Simulation summary

NpFr4F10 (#87) | r2SCAN | net magnetic moment 0.07 μB per atom
SnSr3OSe4 (#33) | r2SCAN | net magnetic moment 0.00 μB per atom
V4O3F5 (#8) | r2SCAN+U | net magnetic moment 0.75 μB per atom
Cu2Pb4Se5 (#164) | r2SCAN | net magnetic moment 0.00 μB per atom
Li3PaU2Se6 (C2/m) | r2SCAN | net magnetic moment 0.00 μB per atom
SiBr2Cl (#12) | r2SCAN | net magnetic moment 0.00 μB per atom
ordered LaI0.5Cl2.5 (#8) | r2SCAN+rVV10 | net magnetic moment 0.00 μB per atom
BiMo2O10 (#11) | r2SCAN+rVV10 | net magnetic moment 0.08 μB per atom